First-principles data

VW6Tl [P4/nmm] was studied in DFT-r2SCAN, where its total magnetic moment per formula unit equals 0.00 μB.
zircon-type TaBO₄ was studied in rev-vdW-DF2, where its total spin moment per formula unit equals 0.00 μB.
TcV₂Si [F4̄3m, cubic] was studied in DFT-r2SCAN, where its net magnetic moment equals 2.34 μB per formula unit.
Bi₂Rb₃F₉ [P3̄m1, trigonal] was studied in DFT-r2SCAN, where its magnetic moment equals 0.00 μB per formula unit.
Ta₈B₁₁ [Cmcm, orthorhombic] was studied in DFT-r2SCAN, where its net magnetic moment equals 0.00 μB/formula unit.
Pd₂Co [Cmcm, orthorhombic] was studied in LDA (VWN) (remark: another spin order may be lower), where its magnetic moment equals 2.58 μB/formula unit.
TaVSn2Se8 [P-1] was studied in rVV10 (remark: another spin order may be lower), where its magnetic moment equals 1.25 μB per formula unit.
Within PBE+D3(BJ), VSnS4 [P2/m] (remark: another spin order may be lower) is found to have a total spin moment of 0.73 μB/formula unit.